compound; space group; functional; volume of the conventional unit cell (Z = 2) [Å³]
TiCu8; I4/mmm; PET-OMat-S (machine-learned potential); 222.7